{"compound": "Mn2FeCo5", "space_group": "C2/m", "method": "GGA-PBEsol", "unit cell volume (16 atoms) [Å³]": 174.8}
{"compound": "Cs2SCl4IBr", "space_group": "I4mm", "method": "TM", "unit-cell volume (Z = 2) [Å³]": 555.7, "volume per atom [Å³]": 30.87}
{"compound": "Mn2CoAl", "space_group": "F-43m", "method": "GGA-PBEsol", "remark": "doubtful", "cell volume V [Å³]": 180.0, "number of atoms in the cell": 16}
{"compound": "Rh2FeAl", "space_group": "P4/mmm", "method": "r²SCAN", "cell volume [Å³]": 53.20, "number of formula units Z": 1}
{"compound": "Ti2V2AlC2N", "space_group": "P6_3/mmc", "method": "r²SCAN", "unit cell volume [Å³]": 173.3, "number of formula units Z": 2}
{"compound": "Zr4NbN5", "space_group": "R-3m", "method": "GGA-PBEsol", "unit cell volume (hexagonal axes, 30 atoms) [Å³]": 345.7}
{"compound": "Y16Si31P", "space_group": "Fmm2", "method": "r²SCAN", "volume of the unit cell [Å³]": 3711, "number of atoms in the cell": 192}
{"compound": "cubic antiperovskite Mg3NSb", "method": "r²SCAN", "cell volume V [Å³]": 81.71, "number of atoms in the cell": 5}
{"compound": "ZnCN2", "space_group": "R-3m", "method": "r²SCAN", "cell volume (hexagonal axes, 12 atoms) [Å³]": 127.1}
{"compound": "Sc4Pt3Ga", "space_group": "R-3m", "method": "r²SCAN", "unit cell volume (hexagonal axes, Z = 3) [Å³]": 432.2, "volume per atom [Å³]": 18.01}
{"compound": "Ta2O5 (tantalum(V) oxide)", "space_group": "I4/mmm", "method": "SevenNet-0 (machine-learned potential)", "conventional cell volume (Z = 2) [Å³]": 270.0}
{"compound": "Cd2PtO4", "space_group": "Cmmm", "method": "BEEF-vdW", "volume of the conventional unit cell (Z = 2) [Å³]": 209.8}
{"compound": "Y2Sn5", "space_group": "Pmmn", "method": "r²SCAN", "cell volume [Å³]": 371.7, "number of atoms in the cell": 14}
{"compound": "Fr2Tl2I3Br", "space_group": "Pm", "method": "GGA-PBEsol", "unit cell volume [Å³]": 377.1, "number of atoms in the cell": 8}
{"compound": "TiNi11Be8", "space_group": "P4/mmm", "method": "r²SCAN", "unit cell volume [Å³]": 184.4, "number of atoms in the cell": 20, "volume per atom [Å³]": 9.220}
{"compound": "BaSrHf2O6", "space_group": "R3", "method": "PET-OMAD-S (machine-learned potential)", "unit cell volume (hexagonal axes) [Å³]": 453.4, "number of formula units Z": 3}
{"compound": "Zr2SSeTe2", "space_group": "P3m1", "method": "PBE+D3(BJ)", "cell volume [Å³]": 156.9, "number of formula units Z": 1}
{"compound": "BeHgS2", "space_group": "Pmc2_1", "method": "r2SCAN+SOC", "unit cell volume (Z = 2) [Å³]": 154.3}
{"compound": "PbCd5Se3S2Te", "space_group": "Cm", "method": "GGA-PBEsol", "unit cell volume [Å³]": 706.9, "number of atoms in the cell": 24}
{"compound": "SrLaRu2Pb2", "space_group": "P4mm", "method": "r²SCAN", "volume of the unit cell [Å³]": 159.5, "number of atoms in the cell": 6}
{"compound": "YWB4", "space_group": "Pbam", "method": "r2SCAN+rVV10", "volume of the unit cell (Z = 4) [Å³]": 253.2, "volume per atom [Å³]": 10.55}
{"compound": "NiPtGeO5", "space_group": "P-1", "method": "r2SCAN+U", "unit-cell volume (16 atoms) [Å³]": 160.5}
{"compound": "Cu3Sn2Sb", "space_group": "P4/mmm", "method": "PET-OMAD-S (machine-learned potential)", "cell volume (6 atoms) [Å³]": 108.6}
{"compound": "C10H6Tl2F4N4", "space_group": "C2/m", "method": "rVV10", "volume of the conventional unit cell [Å³]": 644.5, "number of atoms in the cell": 52}
{"compound": "Hf2Cu2Ga", "space_group": "P4/mbm", "method": "MACE-MPA-0 (machine-learned potential)", "unit cell volume [Å³]": 167.6, "number of atoms in the cell": 10}
{"compound": "SrMgAg2Zn2", "space_group": "P-3m1", "method": "MACE-MPA-0 (machine-learned potential)", "unit cell volume (Z = 1) [Å³]": 133.5, "volume per atom [Å³]": 22.25}
{"compound": "LaCuGa4Ge2", "space_group": "P4/mmm", "method": "GGA-PBEsol", "unit-cell volume [Å³]": 149.8, "number of formula units Z": 1}
{"compound": "Ca2AlVO6", "space_group": "P21/c", "method": "r2SCAN+U", "volume of the unit cell (Z = 2) [Å³]": 205.2}
{"compound": "CABB double perovskite", "method": "r2SCAN+D4", "unit cell volume (Z = 4) [Å³]": 1440, "volume per atom [Å³]": 36.00}
{"compound": "half-Heusler TiCoSb", "space_group": "F-43m", "method": "r2SCAN+D3", "volume of the unit cell (12 atoms) [Å³]": 197.3}
{"compound": "hcp osmium", "method": "optB88-vdW", "volume of the unit cell [Å³]": 28.72, "number of atoms in the cell": 2}
{"compound": "lithium niobite (LiNbO2)", "method": "r²SCAN", "cell volume [Å³]": 77.84, "number of atoms in the cell": 8}